Calculated properties

Ga2Al3SI9 [P1] | r2SCAN meta-GGA | unit cell volume: 643.2 Å³ | number of atoms in the cell: 15 | volume per atom: 42.88 Å³
CsMg6Al5Te14 [P1] | r2SCAN meta-GGA | unit cell volume: 894.4 Å³ | number of atoms in the cell: 26
rutile hafnium(IV) oxide | DFT (PBEsol) | unit cell volume (6 atoms): 74.02 Å³
MnCO3 [P2/c] | r2SCAN+U | unit cell volume: 107.2 Å³ | number of atoms in the cell: 10
Cu3O4 [P21/c] | r2SCAN meta-GGA | unit cell volume (Z = 2): 141.8 Å³
WMoS2Se2 [P3m1] | rev-vdW-DF2 | unit cell volume: 115.0 Å³ | number of atoms in the cell: 6
ZrTa3 [Fm-3m] | EAM (force field) | unit cell volume (Z = 4): 305.7 Å³
C11H9ClN4OS2 [P-1] | r2SCAN+rVV10 | unit cell volume: 641.2 Å³ | number of atoms in the cell: 56
aluminum orthotantalate (AlTaO4) [I-4m2] | vdW-DF2 | unit cell volume (Z = 2): 147.5 Å³
HfAl2 [Fd-3m] | r2SCAN meta-GGA | unit cell volume: 410.6 Å³ | number of atoms in the cell: 24
CuIn [Pm-3m] | MACE-MPA-0 (machine-learned potential) | unit cell volume (Z = 1): 35.57 Å³
Pd3RuO8 [R-3m] | r2SCAN meta-GGA | unit cell volume (hexagonal axes, Z = 3): 475.6 Å³
ZnHfO3 [R-3] | MACE-MPA-0 (machine-learned potential) | unit cell volume (hexagonal axes): 356.6 Å³ | number of atoms in the cell: 30
TiCo2ZnGe2 [P-3m1] | r2SCAN meta-GGA | unit cell volume (6 atoms): 79.59 Å³
AuAgPb4 [P4/mmm] | DFT (PBEsol) | unit cell volume (6 atoms): 164.5 Å³
HfTiAl6 [P-6m2] | r2SCAN+D3(BJ) | unit cell volume: 127.9 Å³ | number of formula units Z: 1 | volume per atom: 15.99 Å³
AsSeCl [P21/m] | MACE-MPA-0+D3(BJ) (machine-learned potential) | unit cell volume: 152.5 Å³ | number of atoms in the cell: 6
elemental tantalum (Ta) [Im-3m] | PET-MAD-S 1.6 (machine-learned potential) | unit cell volume: 36.25 Å³ | number of atoms in the cell: 2
CrFe2Pd8 [C2/m] | r2SCAN meta-GGA | unit cell volume: 319.4 Å³ | number of formula units Z: 2
IrRh2In3 [Cmmm] | r2SCAN meta-GGA | unit cell volume: 397.2 Å³ | number of atoms in the cell: 24
CdZnSn2As4 [I-4] | r2SCAN+rVV10 | unit cell volume (16 atoms): 422.9 Å³
Gd2RuAgO6 [P21/c] | PBE+U | unit cell volume (Z = 2): 267.4 Å³
FrKF2 [R-3m] | r2SCAN+D3(BJ) | unit cell volume (hexagonal axes): 279.9 Å³ | number of formula units Z: 3
Nb3MoW [Cmcm] | DFT (PBEsol) | unit cell volume (20 atoms): 332.0 Å³